Simulation summary

compound; symmetry; theory; result
AlNbMoO7; P1; r2SCAN+rVV10; "unit-cell volume (80 atoms) 856.0 Å³; volume per atom 10.70 Å³"
Ti2NbSn; Cmcm; DFT-PBEsol; cell volume V (Z = 4) 279.9 Å³